{"compound": "KBaC3", "space_group": "I213", "method": "a learned potential, on a structure that the potential relaxed and DFT didn't", "MLIP-relaxed volume (no DFT relaxation) [Å^3/atom]": 21.46, "MLIP formation energy (MLIP-relaxed structure, no DFT relaxation) [eV/atom]": -0.036, "MLIP energy above competing phases (MLIP-relaxed structure, no DFT relaxation) [meV per atom]": 86}
{"compound": "In2Cs2OTeS2", "space_group": "C2/c", "method": "a learned potential, on a structure that the potential relaxed and DFT didn't", "MLIP-relaxed volume (no DFT relaxation) [Å^3/atom]": 32.27, "MLIP formation energy (MLIP-relaxed structure, no DFT relaxation) [eV/atom]": -1.210, "MLIP energy above competing phases (MLIP-relaxed structure, no DFT relaxation) [meV per atom]": 106}